Calculated properties

Calculations on a KGeF2Cl(010) slab (space group P21/m, #11) (5.9 Å film) with HISS yield a surface electron affinity of 1.5 eV.